Computed values

Ca<sub>2</sub>ZnBi<sub>2</sub> (Cmc2<sub>1</sub>) by r2SCAN+rVV10 => V<sub>zz</sub>(Zn) 1.82 ×10²¹ V/m², asymmetry parameter η of the Zn EFG tensor 0.56, magnitude of C<sub>Q</sub>(Zn) 5.36 MHz, highest ν<sub>NQR</sub>(Zn) 1.53 MHz
WMoSeS<sub>3</sub> (P3m1) by r2SCAN with spin–orbit coupling (remark: The undoped crystal's own electrons and holes change the coefficient by 10 μV/K or more up to 10¹⁹ per cm³ at 900 K, and the second set's often at heavier doping and lower temperature too. Those values hang on the gap, and on giving electrons and holes the same relaxation time. r2SCAN usually makes a gap too narrow. HSE06 gives these bands a gap of 1.08 eV) => undoped electrical conductivity over relaxation time along the a axis at 600 K 0.0039 ×10¹⁸ per Ω m s, undoped electrical conductivity over relaxation time along the a axis at 900 K 0.079 ×10¹⁸ per Ω m s, ratio of c-axis electrical conductivity to relaxation time at 600 K without doping 0.00019 ×10¹⁸ per Ω m s